| Crystal | Space group | Theory | States at the Fermi level [per eV per atom] |
|---|---|---|---|
| CrCo₃N₄ | I4̄2m, tetragonal | r2SCAN | 0.29 |
| Pt₈NiMo₂ | C2/m, monoclinic | r2SCAN | 0.89 |
| Pt₃Ir₂Rh₃ | Immm, orthorhombic | r2SCAN | 1.22 |
| Al₃Ba₇N₂ | P2/m, monoclinic | r2SCAN | 0.37 |
| CaYIn2 | P4/mmm | r2SCAN | 0.47 |
| Sn₃Pd₁₂Ta | P4/mmm, tetragonal | r2SCAN | 0.16 |
| InAuTi₄ | Cmmm, orthorhombic | r2SCAN | 0.63 |
| Ga₃PtY₃Ge₂ | P6̄2m, hexagonal | r2SCAN | 0.38 |
| YRhZn | P-62m | r2SCAN | 0.46 |
| Al₂Pd₃Ba | P6/mmm, hexagonal | r2SCAN | 0.26 |
| InCe₃K₄Se₈ | R3̄m, rhombohedral | r2SCAN+rVV10 | 0.36 |
| Sc₃Te | P2₁/m, monoclinic | r2SCAN | 0.55 |
| Au₆Ag₃Ti | P2₁/m, monoclinic | r2SCAN | 0.34 |
| AlAu₂Cu₄ | I4/mmm, tetragonal | r2SCAN | 0.28 |
| Pt₂Pd₄Mn | P1, triclinic | r2SCAN | 1.27 |
| Ni₆MnZr | P4/mmm, tetragonal | r2SCAN | 0.54 |
| Pd₇La | Fm3̄m, cubic | r2SCAN | 0.89 |
| SnGaAg₂Sr | Imm2, orthorhombic | r2SCAN | 0.49 |
| MoLa₂C₂ | P4₂/mnm, tetragonal | r2SCAN | 0.49 |
| Ru₄Mn₂Y₃ | P1̄, triclinic | r2SCAN | 0.69 |
| BaAg2InTe4 | I-42m | r2SCAN+rVV10 | 0.43 |
| Zr2Zn3Al | P63/mmc | r2SCAN | 0.34 |
| AuCuIr | P4/nmm, tetragonal | r2SCAN | 0.37 |
| Sc₈CP₃Se₃ | R3̄m, rhombohedral | r2SCAN | 0.58 |
| Bi₅Sb₇ | Cm, monoclinic | r2SCAN+rVV10 | 0.016 |
| Ga₆Au₈Ag | R3̄, rhombohedral | r2SCAN | 0.27 |
| RuIrZn6 | Pmm2 | r2SCAN | 0.28 |
| Al₂MoTi | P4/mmm, tetragonal | r2SCAN | 0.56 |
| tetragonal Ruddlesden–Popper La4310 | - | r2SCAN+U | 0.10 |
| AlMn₃ | Pmmm, orthorhombic | r2SCAN | 0.46 |
| VHf₅Si₄ | P4/m, tetragonal | r2SCAN | 0.39 |
| AgMg₁₁Sr | C2/m, monoclinic | r2SCAN | 0.48 |